Simulation summary

At the r²SCAN level, the lead zirconium sulfide PbZrS$_{3}$ (#62) shows a mean Bader basin volume (Pb) of 25.6 Å³, a mean Bader basin volume (Zr) of 12.5 Å³ and a mean Bader basin volume (S) of 28.3 Å³.

According to r2SCAN+rVV10, Pt$_{2}$SbTe$_{3}$ (#164) has a plasma frequency of 4.67 eV, a rms Fermi velocity of 8.07 ×10⁵ m/s, a resistivity times mean free path of 19.5 ×10⁻¹⁶ Ω m², a lowest plasma frequency of 3.84 eV, a highest plasma frequency of 5.04 eV and a resistivity times mean free path along best axis of 17.1 ×10⁻¹⁶ Ω m².

According to r2SCAN+rVV10, amorphous In57Ga33Si10 oxide (remark: a learned potential made the glass; this method failed its lab check; its conductivities tend to be low) has a Allen-Feldman thermal conductivity (100 K) of 0.422 W/(m K), a Allen-Feldman thermal conductivity (150 K) of 0.547 W/(m K), a Allen-Feldman thermal conductivity (200 K) of 0.630 W/(m K), a Allen-Feldman thermal conductivity (250 K) of 0.686 W/(m K), a Allen-Feldman thermal conductivity (400 K) of 0.772 W/(m K) and a Allen-Feldman thermal conductivity (500 K) of 0.798 W/(m K).

At the r²SCAN level, the Sr-Pd-Ga compound Sr$_{2}$Pd$_{2}$Ga (#71) shows a volume of 24 Å³/atom.